DFT results

According to r2SCAN+D3(BJ), HfTiSnSe6 (hafnium titanium tin selenide) (Cm) has a unit cell volume (18 atoms) of 445.1 Å³.
According to rVV10, PbBi2S4 (lead bismuth sulfide) (R-3m) has a unit cell volume (hexagonal axes) of 566.1 Å³, a number of atoms in the cell of 21 and a volume per atom of 26.96 Å³.
According to r2SCAN, TaH2 (Pnma) has a unit cell volume of 92.64 Å³, a number of formula units Z of 4 and a volume per atom of 7.720 Å³.
According to PET-OMAD-S (machine-learned potential), Ge3TiO8 (Pmmm) has a unit cell volume (Z = 1) of 116.0 Å³.
At the r2SCAN+rVV10 level, delafossite CuGaO2 (R-3m) shows a unit cell volume (hexagonal axes, 12 atoms) of 129.5 Å³.
At the LDA level, InAl2P2As (Imm2) shows a unit cell volume (12 atoms) of 266.9 Å³.
At the r2SCAN level, PrPd2As2 (praseodymium palladium arsenide) (I4/mmm) shows a unit cell volume (Z = 2) of 192.3 Å³.
At the r2SCAN level, Ta2O5 (tantalum oxide) (Pmmn) shows a unit cell volume (Z = 2) of 193.4 Å³.
At the PBE+D3(BJ) level, Al2PAs (Cm) shows a unit cell volume of 343.9 Å³ and a number of atoms in the cell of 16.
At the optB86b-vdW level, CsInTe2 (cesium indium telluride) (C2/c) shows a unit cell volume of 2751 Å³, a number of formula units Z of 16 and a volume per atom of 42.98 Å³.
According to r2SCAN, Sc2Zn2Ge3 (scandium zinc germanide) (C2/m) has a unit cell volume of 516.6 Å³, a number of formula units Z of 4 and a volume per atom of 18.45 Å³.
At the LDA+U level, ScRbO2 (scandium rubidium oxide) (R-3m) shows a unit cell volume (hexagonal axes, 12 atoms) of 166.2 Å³.
At the r2SCAN level, intermetallic NiCo6Al (P4/mmm) shows a unit cell volume (8 atoms) of 88.86 Å³.
At the r2SCAN level, Zr4CdC3 (zirconium cadmium carbide) (P6_3/mmc) shows a unit cell volume of 252.4 Å³ and a number of formula units Z of 2.
At the PET-OMAD-S (machine-learned potential) level, intermetallic LaGa2 (P6/mmm) shows a unit cell volume (3 atoms) of 68.94 Å³.
According to PBEsol, CoFeBi2O8 (cobalt iron bismuth oxide) (Cmmm) has a unit cell volume (Z = 2) of 279.7 Å³.
At the PBEsol level, SrRuCuZn (R3m) shows a unit cell volume (hexagonal axes) of 247.9 Å³ and a number of atoms in the cell of 12.
According to r2SCAN, Cu3Mo2O9 (copper molybdenum oxide) (Pnma) has a unit cell volume of 763.3 Å³, a number of formula units Z of 4 and a volume per atom of 13.63 Å³.
According to PBEsol, In4GaAs5 (indium gallium arsenide) (Imm2) has a unit cell volume of 541.3 Å³ and a number of formula units Z of 2.
At the PBE+U level, intermetallic Gd2RuSn2 (C2/m) shows a unit cell volume of 503.2 Å³, a number of formula units Z of 4 and a volume per atom of 25.16 Å³.
At the r2SCAN+rVV10 level, SbAs3TeS5 (P2_1) shows a unit cell volume (20 atoms) of 515.8 Å³.
According to HSE06, CsNbWTe4 (cesium niobium tungsten telluride) (Pbcm) has a unit cell volume (Z = 4) of 912.8 Å³.
According to r2SCAN, orthorhombic Gd2TiO5 has a unit cell volume of 445.1 Å³, a number of atoms in the cell of 32 and a volume per atom of 13.91 Å³.
At the mBEEF level, Nb2MoRu (Fm-3m) shows a unit cell volume (16 atoms) of 253.8 Å³.